compound, space group, system, functional, remark, result
tantalum tungsten tin sulfide Ta₂WSnS₈, P3m1, in the Ta₂WSnSe₈ lattice, rVV10, -, mean density of states in a window of roughly ±0.4 eV centred on EF 0.405 states/eV per atom
Mn₂Fe₆N₉H, R3m, -, r2SCAN meta-GGA, -, formation energy -0.17 eV/atom
strontium tin phosphide SrSnP, P4/nmm, -, HSE06 hybrid DFT, -, mean density of states in a window of roughly ±0.2 eV centred on EF 0.228 states/eV per atom
MoF3, Pm-3m, -, HSE06 hybrid DFT, -, calculated band gap 4.06 eV
strontium niobium oxide Sr₃Nb₂O₈, R3̄m, positive charge carriers (holes), r²SCAN with spin–orbit coupling, -, max. power factor/τ (T = 300 K) 27 ×10¹⁰ W/(m K² s); max. power factor/τ (T = 600 K) 33 ×10¹⁰ W/(m K² s); max. power factor/τ (T = 900 K) 32 ×10¹⁰ W/(m K² s)
intermetallic Y₂MgAl, Fm3̄m, -, r2SCAN meta-GGA, -, avg. Bader vol. (Y) 19.9 Å³; avg. Bader vol. (Mg) 18.0 Å³; avg. Bader vol. (Al) 42.2 Å³
trirutile MgBi₂O₆, -, biaxially strained by -0.5% in the (001) plane, r2SCAN meta-GGA, without LO-TO splitting, highest-frequency Γ mode without LO–TO splitting 681 cm⁻¹
strontium copper silicide SrCu₂Si, Cmcm, -, r2SCAN meta-GGA, -, mean atomic volume 19.0 A^3/atom